Simulation summary

r2SCAN+U predicts that monoclinic cesium thallium plutonium chloride (Cs3TlPu2Cl9) (space group C2/m) has a theoretical whole band gap of the insulating spin of 4.85 eV.
r²SCAN predicts that Sr2LaPtO6 (space group P21/c) has a theoretical whole band gap of the insulating spin of 2.77 eV.
r2SCAN+rVV10 predicts that BaCe3S6 (space group P21/m) has a theoretical whole band gap of the insulating spin of 2.05 eV.
r²SCAN predicts that BaAg7F12 (space group Im-3) has a theoretical whole band gap of the insulating spin of 1.92 eV.
r2SCAN+U+rVV10 gives trigonal rubidium copper cobalt bromide (RbCuCo2Br8) (space group P-3) a theoretical whole band gap of the insulating spin of 2.70 eV.